Calculated properties

r2SCAN meta-GGA predicts that Ca10Al6Si13N30 (P1) has a formation energy of -1.42 eV per atom.

r²SCAN+U predicts that Fe4OF7 (Cm) has a formation energy of -2.40 eV per atom.

In experiments on Ni5P2 (phase not stated), the formation enthalpy is -435 kJ/mol (298 K). r2SCAN meta-GGA predicts that Ni5P2 (P6_3cm) has a formation energy of -0.46 eV per atom.

DFT (PBEsol) gives InGa4AlNP5 (Cm) a formation energy of -0.35 eV per atom.

PBEsol+D3(BJ) predicts that CsGaH4 (F-43m) has a formation energy of -0.23 eV per atom.

AM05 gives MoNi3Cu2Pd2 (Pmm2) (superlattice, 1/1 stacking) (remark: doubtful: it includes the strain energy of another functional's geometry) a formation energy of 0.08 eV per atom.

r2SCAN meta-GGA predicts that TlLaSTe (R3m) has a formation energy of -1.55 eV per atom.

r2SCAN meta-GGA gives Ca9As2S6 (P-31m) a formation energy of -2.08 eV per atom.

PET-MAD (a learned potential that was trained on r²SCAN), at its own relaxed structure and not DFT's gives B2 YAu (Pm-3m) a formation energy of -0.92 eV per atom.

r²SCAN+rVV10 gives KIn3Cl4 (R3m) a formation energy of -1.28 eV per atom.

PET-MAD-S 1.6 (machine-learned potential) gives Hg3ZnS2Te2 (Pmm2) a formation energy of -0.32 eV per atom.

DFT (PBEsol) gives TiCu2Ga (Fm-3m) a formation energy of -0.28 eV per atom.